[r²SCAN+rVV10] Ti₀.₁Hf₀.₉S₃ (P2₁/m, monoclinic), substitutionally disordered alloy: formation energy = -1.4 eV/atom
[optB86b-vdW] Sr2Cu2Ag (Immm) (remark: doubtful: it includes the strain energy of another functional's geometry): formation energy = -0.1 eV/atom
[r²SCAN, corrected for spin-orbit coupling] cubic perovskite cesium tin trichloride: formation energy = -1.6 eV/atom
[r²SCAN+rVV10] HfRuTaO₇ (P2₁/c, monoclinic): formation energy = -2.6 eV/atom
[HSE06] Cd₂HgS₃ (I4/mmm, tetragonal) (remark: doubtful: it includes the strain energy of another functional's geometry): formation energy = -0.4 eV/atom
[r2SCAN] Sr2B (I4/mmm): formation energy = -0.2 eV/atom
[LDA] Pb₂CdI₆ (P-31m, trigonal) (remark: doubtful: it includes the strain energy of another functional's geometry): formation energy = -0.9 eV/atom
[PBEsol] MoPd6Al (P4/mmm): formation energy = -0.4 eV/atom